Computed values

crystal  space group  functional  remark  E_form [eV atom⁻¹]
ZrSn2N4  R3m  DFT (PBEsol)  doubtful: two programs disagree under PBEsol  -0.46